Computed values

Compound & Symmetry & System & Theory & Result \\
\hline
SrBiAlS₄ & P2₁/m & - & r²SCAN + SOC & valence spin splitting 0.00 meV; valence spin splitting coefficient α 0.00 eV Å; conduction spin splitting 0.00 meV; conduction spin splitting coefficient α 0.00 eV Å \\
MgIrRhAl & F4̄3m & (001) biaxial strain, ε = +1% & SCAN & density of states within about 0.2 eV of the Fermi level 0.242 states/eV per atom; mean Fermi velocity 10.27 10⁵ m/s; energy relative to the unstrained cell 3.132 meV/atom; mean in-plane stress, positive in tension 3.934 GPa \\